CsTmZnSe3 (Cmcm), selenium vacancy defect, 8f site at (0, 0.38, 0.56); r²SCAN+rVV10 with HSE06 band edges (remark: further charges may be stable); emission width at 300 K (electron capture at charge +1) 0.50 eV